gallium sesquioxide (Cc, no. 9)
functional: r2SCAN meta-GGA
electronic permittivity: 3.14
lowest optical vibration at Γ: 99 cm⁻¹
highest vibration at Γ, with the longitudinal shift: 811 cm⁻¹
mean frequency of the polar vibrations: 304 cm⁻¹
lab value: Ga2O3 (C2/m): electronic permittivity 3.7 (from n squared)

CaZn(SCN)4 (C2)
functional: r2SCAN meta-GGA
electronic permittivity: 3.19
lowest optical vibration at Γ: 50 cm⁻¹
highest vibration at Γ, with the longitudinal shift: 2212 cm⁻¹

AgBiS2 (R-3m)
functional: r2SCAN meta-GGA
electronic permittivity: 14.65
lowest optical vibration: 61 cm⁻¹
highest vibration at Γ, with the longitudinal shift: 252 cm⁻¹
frequency of Ag in step with its own copies: 61 cm⁻¹

CsVN₂ (cesium vanadium nitride) (Fd3̄m, no. 227)
functional: r2SCAN meta-GGA
electronic permittivity: 12.98
lowest optical vibration at Γ: 92 cm⁻¹
highest vibration at Γ, with the longitudinal shift: 1036 cm⁻¹